Calculated properties

crystal & symmetry & method & remark & result \\
\hline
silicon(IV) chloride (SiCl$_{4}$) & I-43m, cubic & r2SCAN+D3(BJ) & - & unit-cell volume (10 atoms) 328.4 Å³; volume per atom 32.84 Å³ \\
columbium (Nb) & - & r2SCAN+D3(BJ) & - & unit-cell volume (2 atoms) 35.34 Å³ \\
AgCuSi (silver copper silicide) & P-6m2, hexagonal & r2SCAN meta-GGA & - & unit-cell volume 43.97 Å³; number of atoms in the cell 3 \\
YAsTeSe & R3m, rhombohedral & DFT-LDA & - & unit-cell volume (hexagonal axes, Z = 3) 310.1 Å³ \\
Ba$_{3}$Sn$_{2}$ intermetallic & P4$_{3}$2$_{1}$2, tetragonal & r2SCAN meta-GGA & - & unit-cell volume (20 atoms) 805.0 Å³; volume per atom 40.25 Å³ \\
Ag$_{3}$SO$_{4}$F & P-43m, cubic & PBEsol+D3(BJ) & - & unit-cell volume 118.1 Å³; number of atoms in the cell 9 \\
Ca$_{3}$Au$_{2}$Zn$_{2}$Sb$_{4}$ (calcium gold zinc antimonide) & P-3m1, trigonal & r2SCAN meta-GGA & - & unit-cell volume 283.8 Å³; number of formula units Z 1; volume per atom 25.80 Å³ \\
Pr2NiO4 & I4/mmm & CHGNet 0.3.0 (machine-learned potential) & - & unit-cell volume (Z = 2) 199.5 Å³ \\
MoTe$_{5}$O$_{18}$ & P2$_{1}$, monoclinic & r2SCAN+rVV10 & - & unit-cell volume (Z = 2) 573.1 Å³ \\
elemental antimony (Sb) & Fm-3m, cubic & SevenNet-0 (machine-learned potential) & - & unit-cell volume (4 atoms) 110.2 Å³; volume per atom 27.55 Å³ \\
Sc$_{3}$Pt$_{2}$Al intermetallic & Immm, orthorhombic & DFT (PBEsol) & - & unit-cell volume (12 atoms) 221.8 Å³ \\
germanium (Ge) & R-3m, rhombohedral & HSEsol & doubtful & unit-cell volume (hexagonal axes) 55.60 Å³; number of atoms in the cell 3 \\